Simulation summary

## Ni2FeNbO6 in R3
r2SCAN+U results
unit cell volume (hexagonal axes, Z = 3): 314.1 Å³

## CaSn3S4 in Pm
r2SCAN+rVV10 results
unit cell volume: 192.2 Å³
number of atoms in the cell: 8

## W2Ru5Ir in I4/mmm
r²SCAN results
unit cell volume: 226.1 Å³
number of formula units Z: 2

## AsGaS2Te in Imm2
GGA-PBEsol results
unit cell volume: 526.1 Å³
number of formula units Z: 4

## ZrNb2N3 in P-3m1
r²SCAN results
unit cell volume (6 atoms): 66.84 Å³

## AgAlP2S6 in P2/c
HSE06+D3 results
unit cell volume (Z = 2): 390.2 Å³
volume per atom: 19.51 Å³

## Li2CdSiS4 in Pmn2_1
HSE06 results
unit cell volume: 331.4 Å³
number of formula units Z: 2
volume per atom: 20.71 Å³

## Mg2PtPd3 in Cmmm
PET-OMAD-S (machine-learned potential) results
unit cell volume (12 atoms): 181.9 Å³

## InB3Al4N8 in R3m
PET-OMat-S (machine-learned potential) results
unit cell volume (hexagonal axes, 48 atoms): 455.3 Å³

## In15IrO24 in C2
HSE06 results
unit cell volume (80 atoms): 1033 Å³

## indium orthotantalate in Cmmm
PET-MAD-S 1.6 (machine-learned potential) results
unit cell volume (12 atoms): 147.5 Å³

## SrCaF4 in P4/mmm
r²SCAN results
unit cell volume (6 atoms): 88.70 Å³
volume per atom: 14.78 Å³

## YInSe3 in R3c
PET-MAD-S 1.6+D3(BJ) (machine-learned potential) results
unit cell volume (hexagonal axes, 30 atoms): 811.9 Å³

## TaNbV2O10 in Pm
GGA-PBE results
unit cell volume: 225.6 Å³
number of formula units Z: 1
volume per atom: 16.11 Å³

## Ta3Al2SiC5 in P1
RPBE results
unit cell volume: 124.8 Å³
number of formula units Z: 1

## RhNiIn2 in Fm-3m
PET-OMat-S (machine-learned potential) results
unit cell volume: 262.9 Å³
number of formula units Z: 4
volume per atom: 16.43 Å³

## Hf4CrC2Te in P-6m2
PET-OMat-S (machine-learned potential) results
unit cell volume (Z = 1): 134.4 Å³

## WPd4Au in Pmmm
GGA-PBEsol results
unit cell volume (Z = 1): 89.82 Å³
volume per atom: 14.97 Å³

## trithorium tetraphosphide in I-43d
r²SCAN results
unit cell volume (28 atoms): 652.7 Å³

## AgPd7O12 in P2/m
r²SCAN results
unit cell volume (20 atoms): 231.4 Å³

## TaPtTe5 in Cmcm
r2SCAN+rVV10 results
unit cell volume (Z = 4): 790.2 Å³
volume per atom: 28.22 Å³

## CdBe5S5Se in P3m1
GGA-PBEsol results
unit cell volume (Z = 1): 193.3 Å³

## U2Co3Si in P6_3/mmc
LDA results
unit cell volume (12 atoms): 159.7 Å³

## LaAg3Zn2 in P6_3/mmc
GGA-PBEsol results
unit cell volume (Z = 2): 234.6 Å³
volume per atom: 19.55 Å³

## SrAu2Al3 in P6/mmm
HSE06 results
unit cell volume: 120.1 Å³
number of formula units Z: 1

## CsSnAsTe in Pmn2_1
r2SCAN+rVV10 results
unit cell volume: 312.6 Å³
number of formula units Z: 2

## Zr4Zn2S in C2/m
r²SCAN results
unit cell volume: 271.7 Å³
number of formula units Z: 2

## Hf3Te2Se in R32
HISS results
unit cell volume (hexagonal axes, Z = 3): 392.1 Å³

## MnNiBe in I4mm
r²SCAN results
unit cell volume (Z = 2): 63.48 Å³
volume per atom: 10.58 Å³

## CoScVS4 in Cm
r2SCAN+rVV10 results
unit cell volume (Z = 2): 244.2 Å³

## In7AlP6As2 in Pm
MACE-MPA-0+D3(BJ) (machine-learned potential) results
unit cell volume: 412.1 Å³
number of atoms in the cell: 16

## ScIn3O6 in R-3
r²SCAN results
unit cell volume (hexagonal axes, Z = 6): 748.8 Å³